r²SCAN+U run on orthorhombic LiCu2BP2O8(OH)2 in No. 19 finished: largest spin moment within a sphere = 0.75 μB, mean spin splitting in the top 1 eV of filled states = 0.003 eV, mean spin splitting in the bottom 1 eV of empty states = 0.00 eV, best other order less best altermagnet = -0.1 meV per magnetic atom
r²SCAN+U run on SrCrVO5 in C2/c finished: mean Bader charge (Sr) = 1.65 e, mean Bader charge (Cr) = 1.92 e, mean Bader charge (V) = 2.27 e, mean Bader charge (O) = -1.17 e
r2SCAN run on orthorhombic Ta2VB4 in No. 71 finished: nearest neighbours (B–B) = 1.70 Å, nearest neighbours (Ta–B) = 2.33 Å, nearest neighbours (V–B) = 2.39 Å
HSE06 run on Pb2Rh2O7 in Fd-3m finished: calculated band gap = 1.14 eV
r²SCAN+rVV10 run on Ba3BiO3Cl3 in Pnma, at 300 K finished: median speed (heat carriers along the best direction) = 1.5 km/s, median lifetime (heat carriers along the best direction) = 9.8 ps
WC run on monoclinic Ta7NbC8 in No. 10, V_Ta× (site 3 of 5), 32-atom supercell, referenced to the pure elements (remark: doubtful: it includes the strain energy of another functional's geometry) finished: defect formation energy = 4.92 eV
r2SCAN run on monoclinic CaZn11Ga in No. 12 finished: plasma frequency = 5.73 eV, rms Fermi velocity = 9.89 ×10⁵ m/s, resistivity times mean free path = 15.9 ×10⁻¹⁶ Ω m², lowest plasma frequency = 4.93 eV, highest plasma frequency = 6.98 eV, resistivity times mean free path along best axis = 11.4 ×10⁻¹⁶ Ω m²
r2SCAN run on orthorhombic Cu8GeS6 in No. 31 finished: calculated band gap = 0.99 eV
SevenNet-l3i5 (machine-learned potential) run on orthorhombic Cs2PdF3I in No. 38 finished: energy of formation = -1.92 eV per atom
r²SCAN+rVV10 shifted to the HSE06 gap run on Sr3CaSe4 in Cmmm finished: onset of direct absorption at 1 per μm = 3.66 eV, calculated onset above band gap = 0.64 eV, onset of direct absorption at 10 per μm = 3.83 eV, direct absorption at 589 nm = 0.00 per μm, efficiency of an ideal solar cell 0.5 μm thick by direct absorption = 0.7 %
r²SCAN+rVV10 run on monoclinic RhIrSb6 in No. 12 finished: states at the Fermi level per eV per atom of its element (Rh 4d) = 0.002, states at the Fermi level per eV per atom of its element (Ir 5d) = 0.00, states at the Fermi level per eV per atom of its element (Sb 5s) = 0.00, states at the Fermi level per eV per atom of its element (Sb 5p) = 0.001
r2SCAN run on ZrCr2 in I41/amd finished: absorption of a small sphere in water (400 to 700 nm) = 13 μm²/μm³, absorption of a small sphere in water (700 to 1350 nm) = 4.4 μm²/μm³